| crystal | space group | system | theory | remark | result |
|---|---|---|---|---|---|
| Ag₃Sn(100) on top of HoTl(111) | - | - | r2SCAN+rVV10 | - | work of separation W_sep 1.78 J m⁻²; minimum interfacial distance 2.84 angstrom; Φ(Ag₃Sn) − Φ(HoTl) 1.62 eV |
| Au3Pb | I4/mmm | - | r2SCAN meta-GGA | - | crystal density 16.27 g/cm^3; E_hull (compound itself excluded from the hull) 96 meV/atom; E_coh 3.20 eV/atom; Fermi-level density of states 0.26 per eV per atom |
| MgKP₃O₉ | P-6c2 | interstitial O | r2SCAN with HSE06 band edges | further charges may be stable | 300 K emission peak width (FWHM) for capture of a CBM electron by the -1 charge state 0.93 eV |
| MoMgF₅ | C2/c | - | r2SCAN+U | - | total magnetic moment per atom 0.00 μ_B/atom |
| InCaCsBr₂Cl₄ | C2 | - | GGA-PBEsol | - | calculated direct band gap 3.382 eV |
| Ni₄MgNd | F-43m | - | r2SCAN meta-GGA | - | volume 14.5 A^3/atom |
| SnTi₂SSe₅ | P3m1 | - | rVV10 | without LO-TO splitting | ω_max(Γ) 296 cm⁻¹ |
| Cu4ZrSnTe6 | Cm | - | r2SCAN meta-GGA | - | volume 28.8 A^3/atom |
| C15H11Br2CuN2O | P-1 | - | r2SCAN+rVV10 | - | H–C nearest-neighbor distance 1.08 angstrom; C–O nearest-neighbor distance 1.23 angstrom; N–C nearest-neighbor distance 1.30 angstrom; smallest carbon–carbon separation d_min 1.38 angstrom; C–Br nearest-neighbor distance 1.90 angstrom; N–Cu nearest-neighbor distance 1.92 angstrom |
| NiCoHf₄P₂ | Pm | - | r2SCAN meta-GGA | - | total magnetic moment per atom 0.00 μ_B/atom |
| TmO₂H₂Cl | P2₁/m | at 300 K | r2SCAN+rVV10 | - | lattice contribution to the thermal conductivity along a within one grain of size 100 nm 3.6 W/m-K; single-grain lattice thermal conductivity κ_l (b axis, 100 nm grain) 6.5 W/m-K; intragrain lattice thermal conductivity along c for a grain size of 100 nm 1.9 W/m-K |
| GaY₄Se₂S | P2/m | - | r2SCAN meta-GGA | - | DOS at E_F 0.39 per eV per atom |